DFT results

Task: estimate the r²SCAN+rVV10 result for MnMgTe₂ in P3m1, trigonal.
Answer: G-modulus 9 GPa and elastic modulus (E) 24 GPa

Q: What does r2SCAN give for Cr₃V₂ in I4/mmm, tetragonal?
A: The G-modulus is 78.4 GPa, the elastic modulus (E) is 193 GPa, the Poisson's coefficient ν is 0.23, the crystal density is 6.72 g/cm³, the K is 118 GPa and the universal anisotropy index (5G_V/G_R + K_V/K_R − 6) is 0.46.

Q: What does r2SCAN give for Tl2GeF6 in P-3m1?
A: The G-modulus is 10 GPa and the elastic modulus (E) is 28 GPa.

Q: What does r²SCAN+rVV10 give for ZnAgBa₂N in P2₁/m, monoclinic?
A: The G-modulus is 10.3 GPa, the elastic modulus (E) is 27.7 GPa, the Poisson's coefficient ν is 0.35, the crystal density is 5.69 g/cm³ and the K is 29.6 GPa.

Q: What does r²SCAN+U give for TiCu₂Gd₂Sm₂O₁₀ in P2₁/c, monoclinic?
A: The G-modulus is 72 GPa and the elastic modulus (E) is 188 GPa.

Q: What does r²SCAN+rVV10 give for La₂SrSe₃ in P3̄m1, trigonal?
A: The G-modulus is 34.7 GPa, the elastic modulus (E) is 88.0 GPa, the Poisson's coefficient ν is 0.27, the crystal density is 5.79 g/cm³, the K is 63.4 GPa and the universal anisotropy index (5G_V/G_R + K_V/K_R − 6) is 1.9.

Q: What does r²SCAN+rVV10 give for Ba8CuIn2 in C2/m?
A: The G-modulus is 9 GPa and the elastic modulus (E) is 23 GPa.

Task: estimate the r2SCAN result for Cu₂TiP in I4₁/amd, tetragonal.
Answer: G-modulus 74 GPa and elastic modulus (E) 194 GPa

Task: estimate the r2SCAN result for Au₄Sr in C2/m, monoclinic.
Answer: G-modulus 17.7 GPa, elastic modulus (E) 49.4 GPa, Poisson's coefficient ν 0.40, crystal density 13.1 g/cm³, K 75.6 GPa and universal anisotropy index (5G_V/G_R + K_V/K_R − 6) 2.2

Experiment gives ScTl2LiCl6 (phase not stated) a density of 4.43 g/cm³ (single crystal, undoped).
Task: estimate the r²SCAN+rVV10 result for ScTl₂LiCl₆ in Fm3̄m, cubic.
Answer: G-modulus 17.1 GPa, elastic modulus (E) 43.7 GPa, Poisson's coefficient ν 0.28, crystal density 4.58 g/cm³, K 32.5 GPa and universal anisotropy index (5G_V/G_R + K_V/K_R − 6) 0.00

Task: estimate the r²SCAN+rVV10 result for SOCl2 in P21/c.
Answer: G-modulus 6.1 GPa, elastic modulus (E) 15.1 GPa, Poisson's coefficient ν 0.24, crystal density 2.16 g/cm³, K 9.5 GPa and universal anisotropy index (5G_V/G_R + K_V/K_R − 6) 0.69

Task: estimate the r2SCAN result for Fe3Co3Ga2 in Pmmm.
Answer: G-modulus 84.2 GPa, elastic modulus (E) 218 GPa, Poisson's coefficient ν 0.29, crystal density 8.55 g/cm³, K 173 GPa and universal anisotropy index (5G_V/G_R + K_V/K_R − 6) 2.6